compound	symmetry	case	theory	result
ZrNb3O6	R-3	(10-11) surface, ending in O over O and ZrNb	r²SCAN	out-of-plane displacement of outer oxygen atoms (positive away from the slab centre) -0.04 Å
(010)-oriented Ba3Nb2O18P4 surface	No. 2	a half-occupied layer of BaO2 termination above O	r²SCAN	out-of-plane displacement of outer barium atoms (positive away from the slab centre) -0.25 Å
(100)-oriented MoO6Ta2 surface	No. 12	Mo termination above O	r²SCAN	out-of-plane displacement of outer molybdenum atoms (positive away from the slab centre) -0.24 Å
(0001)-oriented Ag6F12Sb surface	No. 148	3 F termination above 3 F and 3 Ag	r²SCAN	out-of-plane displacement of outer fluorine atoms (positive away from the slab centre) -0.02 Å
(001)-oriented Ru2Si surface	No. 12	Ru termination above Ru and Si	r²SCAN	out-of-plane displacement of outer ruthenium atoms (positive away from the slab centre) -0.12 Å
(10-10)-oriented C14 ErMg2 surface	-	a half-occupied layer of Mg termination above 2 Mg and Er2Mg	r²SCAN	out-of-plane displacement of outer magnesium atoms (positive away from the slab centre) -0.25 Å
LaNiPN	P4/nmm	(100) surface, ending in LaNiPN over LaNiPN	r²SCAN	out-of-plane displacement of outer lanthanum atoms (positive away from the slab centre) -0.12 Å; out-of-plane displacement of outer nickel atoms (positive away from the slab centre) -0.17 Å; out-of-plane displacement of outer phosphorus atoms (positive away from the slab centre) 0.03 Å; out-of-plane displacement of outer nitrogen atoms (positive away from the slab centre) -0.18 Å
(100)-oriented SnTeZr surface	No. 129	a half-occupied layer of SnTeZr termination above SnTeZr	r²SCAN	out-of-plane displacement of outer zirconium atoms (positive away from the slab centre) -0.57 Å; out-of-plane displacement of outer tin atoms (positive away from the slab centre) 0.09 Å; out-of-plane displacement of outer tellurium atoms (positive away from the slab centre) -0.01 Å
GdScO3 (gadolinium scandate)	No. 62	(121) face, O termination above 2 O, O and O	r²SCAN	out-of-plane displacement of outer oxygen atoms (positive away from the slab centre) -0.17 Å
(001)-oriented B2CaO6Sr2 surface	No. 12	Sr termination above 2 O	r²SCAN	out-of-plane displacement of outer strontium atoms (positive away from the slab centre) -0.15 Å
Ba3Gd2O7	I4/mmm	(101) surface, ending in half a plane of Ba over O	r²SCAN	out-of-plane displacement of outer barium atoms (positive away from the slab centre) -0.38 Å
(110)-oriented FNaO4PY surface	No. 12	F termination above O	r²SCAN	out-of-plane displacement of outer fluorine atoms (positive away from the slab centre) 0.45 Å
(100)-oriented GeY surface	No. 62	Y termination above Ge	r²SCAN	out-of-plane displacement of outer yttrium atoms (positive away from the slab centre) -0.24 Å
(111)-oriented magnesium scandium selenide spinel surface	-	a half-occupied layer of Sc termination above Mg	r²SCAN	out-of-plane displacement of outer scandium atoms (positive away from the slab centre) -0.53 Å
BiScMoO6	P-31c	(10-12) surface, ending in 2 O over O	r²SCAN	out-of-plane displacement of outer oxygen atoms (positive away from the slab centre) -0.05 Å
HoRh	Pm-3m	(100) surface, ending in half a plane of Rh over Ho	r²SCAN	out-of-plane displacement of outer rhodium atoms (positive away from the slab centre) -0.48 Å